Calculated properties

Formula & Space group & Theory & CIELAB lightness L* & a* & CIELAB b* & CIELAB chroma \\
\hline
Ti2WSi6 & C222 & DFT (r2SCAN) & 75 & -4 & -1 & 4 \\
Mg$_{5}$Pd$_{2}$ intermetallic & P6$_{3}$/mmc, No. 194 & DFT (r2SCAN) & 90 & -2 & 4 & 5 \\
strontium bismuth oxide (Sr$_{6}$Bi$_{3}$O$_{2}$) & I4/mmm, No. 139 & r²SCAN+rVV10 & 54 & -4 & -5 & 6 \\
V$_{2}$MnIr intermetallic & F$\bar{4}$3m, No. 216 & DFT (r2SCAN) & 83 & -1 & 1 & 2 \\